* Zr2CoP [Amm2]: DFT (r2SCAN) B0 148 GPa
* GaAl2(PO4)3 [C2]: hybrid DFT (HSE06) theoretical minimum vertical gap between the valence and conduction bands 7.32 eV, theoretical Eg (with SOC) 7.21 eV
* YRuSi2 [Pnma]: DFT (r2SCAN) atomic volume 17.4 Å3/atom
* zinc-blende ZnSe [F-43m]: DFT (r2SCAN) frequency of the highest phonon mode 248 cm^-1, frequency of the highest longitudinal optical (LO) mode at the Γ point 248 cm^-1, DOS-weighted average phonon frequency ωav 154 cm^-1, Debye temperature from the mean phonon frequency 296 K, largest phonon DOS gap 0 cm^-1, vibrational energy at 0 K 28.7 meV per atom [expt.: zone-centre LO phonon 250 cm⁻¹ (300 K, Raman), Debye temperature 271 K]